DFT results

Calculations on CuSeO₃ in #14 with r2SCAN yield a bulk over shear modulus of 1.75, a longitudinal sound speed of 4.16 km/s, a transverse sound speed of 2.37 km/s, a mean sound speed of 2.64 km/s, a Debye temperature of 329 K and a minimum lattice thermal conductivity of 0.87 W/(m K).

Calculations on tetragonal AuI(001) on a hexagonal AlN(101̄0) substrate with r2SCAN+rVV10 yield a work of separation of 0.35 J/m², a shortest distance across of 3.04 Å and an interface dipole of -0.28 eV.

Calculations on electrons in SnAlCuSe₄ in #82 with r2SCAN+SOC (remark: The undoped crystal's own electrons and holes change the coefficient by 10 μV/K or more up to 10¹⁸ per cm³ at 900 K, and the second set's often at heavier doping and lower temperature too. Those values hang on the gap, and on giving electrons and holes the same relaxation time. r2SCAN usually makes a gap too narrow. HSE06 gives these bands a gap of 1.52 eV) yield a highest power factor over relaxation time (300 K) of 7.0 ×10¹⁰ W/(m K² s), a highest power factor over relaxation time (600 K) of 21 ×10¹⁰ W/(m K² s) and a highest power factor over relaxation time (900 K) of 36 ×10¹⁰ W/(m K² s).

Calculations on a sulfur-for-selenium substitution (SSe) in Zr₂Se in #194 (on 1 of 8 sublattice sites) with r2SCAN yield a lattice constant a of 3.503 Å, a lattice constant c of 12.28 Å, a mean distance from the doped site to its 6 nearest neighbours of 2.713 Å and a change in volume per atom of -0.857 %.